First-principles data

At the r²SCAN level, Hf1 O6 Pt1 Sr2 in P21/c, #14 shows an incompressibility of 181 GPa.
At the r²SCAN level, Li1 Mn3 O6 in Cm, #8 shows an incompressibility of 138 GPa.
At the PET-OMAD-S+D3(BJ) (machine-learned potential) level, Cl2 Se2 Zr1 in P-1, #2 shows an incompressibility of 32 GPa.
According to r²SCAN, Pd6GaAl in P4/mmm has an incompressibility of 179 GPa.